Computed values

chromium vanadium oxide (CrV2O7) in P-1, no. 2, element: Li by derived from the filling of voids (a learned potential's choice of filling) => capacity on filling it with Li 98 mAh/g